Simulation summary

LaSnPb2 [No. 123] was studied in PET-OMAD-S (machine-learned potential), where its aggregate shear-wave velocity VS equals 1.084 km/s and its Debye temperature ΘD from the average sound velocity equals 119.4 K.